Computed values

HgCuSCl (Pmma, #51), chlorine vacancy (V<sub>Cl</sub>), 2e site, x = 0.25, y = 0, z = 0.06, in the growth limit that most favours the defect by r2SCAN+rVV10 with HSE06 band edges → defect formation energy at mid-gap 1.12 eV
Ga<sub>2</sub>ZnO<sub>4</sub> (Imma, #74), oxygen vacancy (V<sub>O</sub>), 8h site at (0, 0.01, 0.24), under the most favorable growth conditions for the defect by r2SCAN with HSE06 band edges (remark: further charges may be stable) → defect formation energy at mid-gap 0.52 eV
Sr<sub>2</sub>TiO<sub>9</sub>P<sub>2</sub> (Cc, #9), strontium interstitial (Sr<sub>i</sub>), growth conditions most conducive to defect formation by r2SCAN with HSE06 band edges (remark: further charges may be stable) → defect formation energy at mid-gap 2.75 eV
Sc<sub>3</sub>YO<sub>6</sub> (Ia-3, #206), scandium vacancy (V<sub>Sc</sub>), growth conditions most conducive to defect formation by r2SCAN with HSE06 band edges → defect formation energy at mid-gap 2.01 eV
AlMg<sub>2</sub>AgTe<sub>4</sub> (I-42m, #121), substitutional fluorine impurity at the tellurium site (F<sub>Te</sub>), growth conditions most conducive to defect formation by r2SCAN+rVV10 with HSE06 band edges → defect formation energy at mid-gap 2.31 eV
monoclinic Y<sub>2</sub>O<sub>3</sub>, hydrogen interstitial (H<sub>i</sub>), growth conditions most conducive to defect formation by r2SCAN with HSE06 band edges → defect formation energy at mid-gap 1.14 eV
BeZnGe<sub>2</sub>N<sub>4</sub> (I-4, #82), substitutional lithium impurity at the beryllium site (Li<sub>Be</sub>), host decomposition products as atomic reservoirs by r2SCAN with HSE06 band edges (remark: further charges may be stable) → defect formation energy at mid-gap 1.03 eV
KCuZrSe3 (Cmcm), Ba on K's site, in the growth that favours it most by r2SCAN with HSE06 band edges → defect formation energy at mid-gap 0.03 eV
WMo2Te2Se4 (P3m1), Te vacancy, site 1a at 0 0 0.58, in the growth that favours it most by r2SCAN+rVV10 with HSE06 band edges (remark: further charges may be stable) → defect formation energy at mid-gap 1.48 eV
PtGeSe (Pca2<sub>1</sub>, #29), hydrogen interstitial (H<sub>i</sub>), growth conditions most conducive to defect formation by r2SCAN with HSE06 band edges → defect formation energy at mid-gap 1.50 eV
Mg2(SeO3)F2 (Pnma), Sc on Mg's site, in the growth that favours it most by r2SCAN with HSE06 band edges (remark: further charges may be stable) → defect formation energy at mid-gap 1.34 eV
zinc blende InN, nitrogen antisite on the indium site (N<sub>In</sub>), host decomposition products as atomic reservoirs by r2SCAN with HSE06 band edges → defect formation energy at mid-gap 5.37 eV
MgHgTe2 (I-42d), interstitial H, in the growth that favours it most by r2SCAN+rVV10 with HSE06 band edges → defect formation energy at mid-gap 1.65 eV
B1 CaO, lithium interstitial (Li<sub>i</sub>), growth conditions most conducive to defect formation by r2SCAN with HSE06 band edges → defect formation energy at mid-gap 0.79 eV
Hg4BeSe5 (I-4), Hg vacancy, in the growth that favours it most by r2SCAN+rVV10 with HSE06 band edges (remark: further charges may be stable) → defect formation energy at mid-gap 1.29 eV
LiPrO2 (P21/c), Zr on Pr's site, in the growth that favours it most by r2SCAN with HSE06 band edges (remark: further charges may be stable) → defect formation energy at mid-gap -0.40 eV